Simulation summary

| formula | space group | theory | result |
|---|---|---|---|
| HfTi2CrC4 | C2/m | SevenNet-l3i5 (machine-learned potential) | unit cell volume (16 atoms) 165.9 Å³ |
| zinc-blende GaAs | F-43m | PBE+D3(BJ) | unit cell volume 184.9 Å³; number of atoms in the cell 8 |
| TiLiN<sub>2</sub> | R-3m, no. 166 | r²SCAN | unit cell volume (hexagonal axes) 115.1 Å³; number of atoms in the cell 12 |
| TiZrSr<sub>2</sub>O<sub>6</sub> | P4/mmm, no. 123 | r²SCAN | unit cell volume (10 atoms) 131.9 Å³ |
| half-Heusler SnAuSc | F-43m, no. 216 | r²SCAN | unit cell volume 270.1 Å³; number of formula units Z 4 |
| AgKH2 | R3m | r²SCAN | unit cell volume (hexagonal axes, Z = 3) 173.9 Å³; volume per atom 14.49 Å³ |
| ZnPdBa<sub>7</sub> | C2/m, no. 12 | r²SCAN | unit cell volume (36 atoms) 1833 Å³; volume per atom 50.91 Å³ |
| InTi<sub>2</sub> | Cmcm, no. 63 | MS-PBEl | unit cell volume (12 atoms) 221.6 Å³ |
| AlNb<sub>3</sub>N<sub>2</sub> | P6<sub>3</sub>/mmc, no. 194 | PBEsol | unit cell volume (Z = 2) 154.9 Å³; volume per atom 12.91 Å³ |
| NaAlC | F-43m | r²SCAN | unit cell volume 153.4 Å³; number of formula units Z 4 |
| RhAl (rhodium aluminide) | P6<sub>3</sub>/mmc, no. 194 | LDA | unit cell volume (Z = 2) 54.07 Å³ |
| SiPdGe | P-62m, no. 189 | r²SCAN | unit cell volume 158.8 Å³; number of formula units Z 3; volume per atom 17.64 Å³ |
| Si<sub>7</sub>N<sub>9</sub> | P2<sub>1</sub>/m, no. 11 | r²SCAN | unit cell volume 729.6 Å³; number of formula units Z 4 |
| ScTaN2 | P63/mmc | r²SCAN | unit cell volume (8 atoms) 85.76 Å³ |
| AlCuAgNb | P4mm, no. 99 | PBEsol | unit cell volume (4 atoms) 59.83 Å³ |
| kagome SnCo | - | r²SCAN | unit cell volume (Z = 3) 102.7 Å³ |